Simulation summary

According to DFT (r2SCAN), orthorhombic Al3B (Cmcm, no. 63) has a unit cell volume (Z = 4) of 217.1 Å³.